Simulation summary

According to r2SCAN, Na3RhCl6 [P-31c] has a unit cell volume of 479.8 Å³ and a number of formula units Z of 2.
At the PBE level, L12 AlFe3 shows a unit cell volume (4 atoms) of 49.03 Å³.
At the PET-OMAD-S (machine-learned potential) level, trigonal SnGe13Si2 [No. 156] shows a unit cell volume of 368.6 Å³ and a number of formula units Z of 1.
At the PBEsol level, cubic triniobium tin shows a unit cell volume (Z = 2) of 144.9 Å³.
At the PBEsol level, cubic Ag3TlHfS4 [No. 215] shows a unit cell volume (9 atoms) of 233.2 Å³.
At the PBEsol level, Ba2RuCdO6 [C2/m] shows a unit cell volume of 280.7 Å³ and a number of formula units Z of 2.
According to r²SCAN+rVV10, trigonal LiScZrTe4 [No. 156] has a unit cell volume (7 atoms) of 193.5 Å³ and a volume per atom of 27.64 Å³.
At the MACE-MPA-0 (machine-learned potential) level, orthorhombic Ca2PtSn [No. 36] shows a unit cell volume of 403.3 Å³ and a number of atoms in the cell of 16.